First-principles data

| crystal | symmetry | functional | volume of the unit cell (Z = 2) [Å³] |
|---|---|---|---|
| Fe2Pb3Rh8SnZn2 | #139 | PBEsol | 488.3 |